First-principles data

LaNi₁₂Zn (Fm-3c) by DFT (PBE) → cell volume (112 atoms) 1435 Å³